Q: What does r²SCAN give for tetragonal TaNb2Ru (P4/mmm)?
A: The electrons per atom (filled shells, Ta 5d) is 4.0, the band centre from the Fermi level (filled shells, Ta 5d) is -2.07 eV, the electrons per atom (filled shells, Nb 4d) is 4.1, the band centre from the Fermi level (filled shells, Nb 4d) is -2.52 eV, the electrons per atom (filled shells, Ru 4d) is 7.3 and the band centre from the Fermi level (filled shells, Ru 4d) is -3.08 eV.

Q: What does r²SCAN give for tetragonal CaIrAs (I41md)?
A: The electrons per atom (filled shells, Ir 5d) is 8.3, the band centre from the Fermi level (filled shells, Ir 5d) is -2.71 eV, the electrons per atom (filled shells, As 4s) is 1.7, the band centre from the Fermi level (filled shells, As 4s) is -12.11 eV, the electrons per atom (filled shells, As 4p) is 3.9 and the band centre from the Fermi level (filled shells, As 4p) is -4.24 eV.

Q: What does r²SCAN give for Rh3BiTe (Pmc21)?
A: The electrons per atom (filled shells, Te 5s) is 1.7, the band centre from the Fermi level (filled shells, Te 5s) is -12.58 eV, the electrons per atom (filled shells, Te 5p) is 3.9 and the band centre from the Fermi level (filled shells, Te 5p) is -4.59 eV.

Task: estimate the r²SCAN result for Ra4SrH10 (R-3m).
Answer: electrons per atom (filled shells, H 1s) 1.7 and band centre from the valence band top (filled shells, H 1s) -1.60 eV

Q: What does r²SCAN give for orthorhombic Y2IrSn6 (Cmmm)?
A: The electrons per atom (filled shells, Y 4d) is 2.2, the band centre from the Fermi level (filled shells, Y 4d) is -2.10 eV, the electrons per atom (filled shells, Ir 5d) is 8.2, the band centre from the Fermi level (filled shells, Ir 5d) is -2.69 eV, the electrons per atom (filled shells, Sn 5s) is 1.4 and the band centre from the Fermi level (filled shells, Sn 5s) is -7.35 eV.

Q: What does r²SCAN give for CeNi4Al (Cmmm)?
A: The electrons per atom (filled shells, Ce 5d) is 2.8, the band centre from the Fermi level (filled shells, Ce 5d) is -2.90 eV, the electrons per atom (filled shells, Ce 4f) is 1.0, the band centre from the Fermi level (filled shells, Ce 4f) is -1.12 eV, the electrons per atom (filled shells, Ni 3d) is 8.8 and the band centre from the Fermi level (filled shells, Ni 3d) is -2.09 eV.

Q: What does r²SCAN+U give for monoclinic CrSiO3 (C2/c)?
A: The electrons per atom (filled shells, Cr 3d) is 4.4, the band centre from the valence band top (filled shells, Cr 3d) is -2.31 eV, the electrons per atom (filled shells, Si 3p) is 0.9, the band centre from the valence band top (filled shells, Si 3p) is -7.98 eV, the electrons per atom (filled shells, O 2p) is 5.1 and the band centre from the valence band top (filled shells, O 2p) is -6.26 eV.

Task: estimate the r²SCAN result for SrPt4Ga2Al (R-3m).
Answer: electrons per atom (filled shells, Al 3p) 2.1 and band centre from the Fermi level (filled shells, Al 3p) -5.21 eV

Task: estimate the r²SCAN+rVV10 result for orthorhombic PuTeO5 (Pbcm).
Answer: electrons per atom (filled shells, Pu 6d) 1.5, band centre from the valence band top (filled shells, Pu 6d) -3.86 eV, electrons per atom (filled shells, Pu 5f) 4.8, band centre from the valence band top (filled shells, Pu 5f) -1.77 eV, electrons per atom (filled shells, Te 5s) 1.4 and band centre from the valence band top (filled shells, Te 5s) -8.01 eV

Q: What does r²SCAN give for hexagonal LaRhAs (P63/mmc)?
A: The electrons per atom (filled shells, As 4s) is 1.5, the band centre from the Fermi level (filled shells, As 4s) is -11.09 eV, the electrons per atom (filled shells, As 4p) is 3.7 and the band centre from the Fermi level (filled shells, As 4p) is -3.24 eV.

Task: estimate the r²SCAN+rVV10 result for Ag4BiF7 (C2/m).
Answer: electrons per atom (filled shells, F 2p) 5.7 and band centre from the valence band top (filled shells, F 2p) -4.04 eV

Task: estimate the r²SCAN result for BaMgRhIn3 (Pmma).
Answer: electrons per atom (filled shells, Ba 5p) 5.9, band centre from the Fermi level (filled shells, Ba 5p) -13.73 eV, electrons per atom (filled shells, Rh 4d) 8.6, band centre from the Fermi level (filled shells, Rh 4d) -2.08 eV, electrons per atom (filled shells, In 5s) 1.3 and band centre from the Fermi level (filled shells, In 5s) -5.31 eV

Q: What does r²SCAN give for tetragonal ZrTiSb (I4/mmm)?
A: The electrons per atom (filled shells, Sb 5p) is 3.7 and the band centre from the Fermi level (filled shells, Sb 5p) is -3.97 eV.

Q: What does r²SCAN give for α-PbO2-type SnO2?
A: The electrons per atom (filled shells, Sn 5s) is 0.7, the band centre from the valence band top (filled shells, Sn 5s) is -6.34 eV, the electrons per atom (filled shells, Sn 5p) is 0.9, the band centre from the valence band top (filled shells, Sn 5p) is -3.55 eV, the electrons per atom (filled shells, O 2p) is 5.0 and the band centre from the valence band top (filled shells, O 2p) is -2.11 eV.

Q: What does r²SCAN give for orthorhombic CaAg5Ga2 (Immm)?
A: The electrons per atom (filled shells, Ag 4d) is 9.8, the band centre from the Fermi level (filled shells, Ag 4d) is -5.02 eV, the electrons per atom (filled shells, Ga 4s) is 1.5, the band centre from the Fermi level (filled shells, Ga 4s) is -6.48 eV, the electrons per atom (filled shells, Ga 4p) is 2.8 and the band centre from the Fermi level (filled shells, Ga 4p) is -2.63 eV.

Task: estimate the r²SCAN result for tetragonal Cr3Rh4Ga (I4/mmm).
Answer: electrons per atom (filled shells, Cr 3d) 4.9, band centre from the Fermi level (filled shells, Cr 3d) -1.95 eV, electrons per atom (filled shells, Rh 4d) 8.3, band centre from the Fermi level (filled shells, Rh 4d) -2.76 eV, electrons per atom (filled shells, Ga 4s) 1.2 and band centre from the Fermi level (filled shells, Ga 4s) -7.14 eV